a-LaAlO3, W incorporated on the Al site, site-averaged by HSE (remark: this method failed its lab check; a learned potential made the glass) → U_eff = E(q+1) + E(q−1) − 2E(q) at q = +2 0.71 eV, U_eff = E(q+1) + E(q−1) − 2E(q) at q = +1 0.30 eV, U_eff = E(q+1) + E(q−1) − 2E(q) at q = 0 0.66 eV
a-Zr2Al2O7, C incorporated on the Al site, site-averaged by HSE (remark: this method failed its lab check; a learned potential made the glass) → U_eff = E(q+1) + E(q−1) − 2E(q) at q = 0 -1.41 eV
a-Hf2Si2N2O5, Sn incorporated on the Si site, site-averaged by HSE (remark: this method failed its lab check in oxides; a learned potential made the glass) → U_eff = E(q+1) + E(q−1) − 2E(q) at q = -1 -1.04 eV
amorphous La2Si2O7, La vacancy, mean over sites by HSE (remark: this method failed its lab check; a learned potential made the glass) → U_eff = E(q+1) + E(q−1) − 2E(q) at q = -2 -0.87 eV